First-principles data

| Crystal | Symmetry | Theory | Isochoric heat capacity C<sub>V</sub> at T = 50 K [J/(mol K)] | Isochoric heat capacity C<sub>V</sub> at T = 100 K [J/(mol K)] | Isochoric heat capacity C<sub>V</sub> at T = 200 K [J/(mol K)] | Isochoric heat capacity C<sub>V</sub> at T = 298 K [J/(mol K)] | Isochoric heat capacity C<sub>V</sub> at T = 600 K [J/(mol K)] | Isochoric heat capacity C<sub>V</sub> at T = 1000 K [J/(mol K)] |
|---|---|---|---|---|---|---|---|---|
| Ba<sub>2</sub>YBiO<sub>6</sub> | C2/m | r2SCAN | 56 | 118 | 182 | 211 | 238 | 245 |
| SrZn<sub>2</sub>N<sub>2</sub> | P-3m1 | r2SCAN | 21.0 | 54.5 | 91.5 | 106.5 | 119.5 | 123.0 |
| Na2MnP2O7 | P-1 | r²SCAN+U | 44 | 103 | 172 | 209 | 263 | 284 |
| Cu2BeGeS4 | I-42m | r2SCAN | 39.2 | 88.0 | 148.0 | 172.0 | 192.0 | 196.8 |
| Mg<sub>2</sub>Ge<sub>3</sub>O<sub>8</sub> | C2/m | r2SCAN | 16 | 64 | 164 | 228 | 294 | 312 |
| BaP<sub>10</sub> | Cmc2<sub>1</sub> | r2SCAN | 56 | 114 | 196 | 232 | 263 | 270 |
| FePO<sub>4</sub>·H<sub>2</sub>O | C2/c | r²SCAN+U | 14.4 | 45.9 | 94.5 | 124.2 | 172.8 | 197.1 |
| Ag<sub>2</sub>CuPS<sub>4</sub> | I-4 | r2SCAN | 65.6 | 112.0 | 160.0 | 178.4 | 193.6 | 197.6 |